Ta<sub>4</sub>CuNa<sub>7</sub>Sb<sub>4</sub>O<sub>24</sub> in P-4, No. 81; r2SCAN meta-GGA; lattice mismatch strain on Si(001) (best symmetry-preserving match) 0.2 %; smallest commensurate supercell area on Si(001) with at most 2% strain 59 Å²; epitaxial strain on Si(001) (best simple symmetry-preserving lattice match) 0.2 %; epitaxial strain on Si(001) (best simple match) 0.2 %